First-principles data

[r2SCAN] Sc3MgN (P21/m): electron population outside the atomic regions per formula unit = 0.16
[r2SCAN] orthorhombic Ga4Pt5Ca2 (Fmmm): interband contribution to ε_2 at 3 eV = 7.4, interband contribution to ε_2 at 5 eV = 6.7
[r²SCAN with HSE06 band edges] orthorhombic rhodium(III) oxide (Pbcn), N dopant on an O site (N_O), 8d: 0.15, 0.11, 0.39: no. of unpaired e⁻ (charge 0) = 1, no. of unpaired e⁻ (charge -1) = 0.00
[r²SCAN+rVV10] orthorhombic SnScAgSe4 (Imma): minimum silver–selenium bond distance d_min = 2.57 angstrom, minimum scandium–selenium bond distance d_min = 2.70 angstrom, minimum tin–selenium bond distance d_min = 2.70 angstrom
[r2SCAN] monoclinic ditellurium pentoxide (P2_1) (remark: signs depend on the cell's orientation): piezoelectric modulus d14 = -3.9 pC/N, piezoelectric modulus d16 = -0.3 pC/N, piezoelectric modulus d21 = -2.5 pC/N, piezoelectric modulus d22 = 3.5 pC/N, piezoelectric modulus d23 = 13.0 pC/N, piezoelectric modulus d25 = -2.4 pC/N
[r2SCAN] Ca2LaAg4 (Immm): optical dielectric constant (real part, 633 nm) = -8.3, imaginary part of the dielectric function at 633 nm = 8.4
[r²SCAN with spin–orbit coupling] orthorhombic VCuRb2S4 (Fddd) (remark: The undoped crystal's own electrons and holes change the coefficient by 10 μV/K or more up to 10¹⁸ per cm³ at 900 K, and the second set's often at heavier doping and lower temperature too. Those values hang on the gap, and on giving electrons and holes the same relaxation time. r2SCAN usually makes a gap too narrow): Seebeck coefficient along a at zero doping and T = 900 K = 472 μV K⁻¹, undoped b-axis Seebeck coefficient at 900 K = -305 μV K⁻¹
[r²SCAN+rVV10] rhombohedral Y3LaNa4Te8 (R-3m): hull distance = 5 meV/atom, cohesive energy = 4.20 eV/atom, density = 4.94 g cm⁻³, formation enthalpy with spin-orbit coupling = -1.581 eV/atom
[r2SCAN] CeHg4Pb (P6/mmm): Ce 5d PDOS per atom integrated over occupied states = 2.6, cerium 5d band centre (filled states only, Fermi level at zero) = -2.68 eV, Ce 4f PDOS per atom integrated over occupied states = 1.3, cerium 4f band centre (filled states only, Fermi level at zero) = -0.35 eV, Hg 5d PDOS per atom integrated over occupied states = 9.9, mercury 5d band centre (filled states only, Fermi level at zero) = -7.66 eV
[r²SCAN shifted to the HSE06 gap] Nd4GeO8 (Pnma) (remark: 4f levels left out): energy at which direct absorption first reaches 1 per micrometre = 5.67 eV, theoretical absorption edge offset above E_g = 0.53 eV, energy at which direct absorption first reaches 10 per micrometre = 6.15 eV, direct optical absorption coefficient α at λ = 589 nm = 0.00 per μm, ideal solar cell efficiency for a 0.5 μm thick absorber with direct absorption only = 0.0 %
[r2SCAN] orthorhombic Zn6Pd3TiZr2 (Imm2): ΔE_f = -0.47 eV/atom
[r²SCAN+rVV10] hexagonal magnesium(10-10) covered by tetragonal Gd2BiO2(103): work of separation W_sep = 1.09 J/m2, shortest nearest-neighbour distance across the interface = 1.97 angstrom, work function of Gd2BiO2 minus that of Mg = 0.290 eV
[r2SCAN] monoclinic Be2YRbF8 (C2/m): conduction-band effective mass = 0.71 mₑ
[r²SCAN with HSE06 band edges] dinickel germanide in contact with β-Ga2O3(001) (remark: this method failed its lab check): barrier height Φ_Bn = 1.02 eV, barrier height Φ_Bp = 3.16 eV
[HSE06] cubic PtNi3N (Pm-3m): theoretical energy gap = 0.00 eV
[HSE06] tetragonal Ta2CaLi2O7 (I4/mmm): theoretical direct band gap = 4.20 eV, bandgap calculated with spin–orbit coupling (SOC) = 3.65 eV, theoretical minimum vertical band gap in the presence of SOC = 4.12 eV
[WC] Pt5Ni3 (Cmmm), spins ferromagnetic: density of states within about 0.4 eV of the Fermi energy = 1.520 states/eV per atom, spin polarization near the Fermi level = -27.02 %, maximum atom-resolved spin moment = 0.637 Bohr magnetons
[HSE06] trigonal Al10WTi (P312), +1.5% equibiaxial strain in (0001), other strain components zero: theoretical energy gap = 0.00 eV
[r2SCAN] orthorhombic PtK2RbO2 (Pnnm): electron DOS effective mass = 5.7 mₑ, conduction band effective density of states N_c at room temperature = 3.4e+20 per cm³, ΔE to next CB (same spin) = 0.00 eV, ΔE from CBM to opposite-spin CBM = 1.36 eV, hole effective mass = 10 mₑ, m_h* (DOS) = 9.0 mₑ
[r2SCAN] CaLaRh2As2 (Imm2): electric field gradient V_zz at Ca = -0.52 ×10²¹ V/m², asymmetry parameter of the electric field gradient at Ca = 0.03, absolute value of eQV_zz/h at the calcium nucleus = 0.513 MHz, highest ν_NQR(Ca) = 0.110 MHz, electric field gradient V_zz at La = 2.51 ×10²¹ V/m², asymmetry parameter of the electric field gradient at La = 0.09
[PET-OMat-S (machine-learned potential)] cubic KRbO (F-43m): min. optical phonon freq. at Γ (imag. as negative) = 124.8 cm-1
[r2SCAN] cubic GaMgSc2 (Fm-3m): mean interband ε″ (800–2500 nm) = 26
[r2SCAN] α-TeO2 (P41212), at 600 K: heat-carrier mean free path (median) = 7.2 nm, median group speed of heat-conducting phonon modes = 2.1 km s⁻¹, median τ of heat-carrying phonons = 3.8 ps
[r²SCAN with HSE06 band edges] orthorhombic GaScSr2S5 (Cmc2_1), Mg dopant on a Ga site (Mg_Ga): zero-phonon line (ZPL) for electron capture at q = 0 = 2.35 eV, lattice relaxation energy for electron capture by the 0 charge state = 0.91 eV, avg. phonon energy (e⁻ capture at q = 0) = 28 meV, lower-bound Huang-Rhys factor for capture of an electron by the defect with charge 0 = 32.8, classical electron capture barrier for charge state 0 = 0.57 eV, emission peak energy for radiative electron capture in charge state 0 = 1.44 eV
[r²SCAN+U and HSE06] triclinic MgCr2Sb2P4O16 (P-1): ω_LO,max = 1287 cm-1
[r2SCAN] cubic BiInAg4 (F-43m): electric field gradient V_zz at Ag = -10.0 ×10²¹ V/m², asymmetry parameter of the electric field gradient at Ag = 0.00, electric field gradient V_zz at In = 0.00 ×10²¹ V/m², electric field gradient V_zz at Bi = 0.00 ×10²¹ V/m²
[mBEEF] trigonal Sn2GeSi9 (P3m1), neutral vacancy on the Sn sublattice (V_Sn) (next to 3 Ge and 1 Si), supercell size: 48 atoms, reference: pure elements (remark: doubtful: it includes the strain energy of another functional's geometry): formation enthalpy = 1.90 eV
[r2SCAN] rhombohedral Fe3MnZr2 (R-3m), (20-25) surface plane: surface energy = 2.44 J/m2
[r2SCAN] hexagonal Ta9Mn2S6 (P-62m): density of states at the Fermi energy including spin-orbit interaction = 0.45 per eV per atom, atomisation energy per atom including spin-orbit effects = 6.16 eV/atom
[r²SCAN with HSE06 band edges] CdP2 (Pna21), Si on P's site, site 4a at 0.12 0.44 0.35: PL FWHM (300 K, electron capture, initial charge 0) = 0.22 eV
[isotropic Eliashberg theory in r²SCAN] monoclinic Zr5N6 (C2/m): superconducting T_c within the isotropic approximation to Eliashberg theory = 12.2 K
[r2SCAN] tetragonal Hf24PbSi7O64 (P-42m): density = 9.27 g cm⁻³, signed distance to the hull of all other phases (positive above) = 68 meV/atom, cohesive energy = 7.37 eV/atom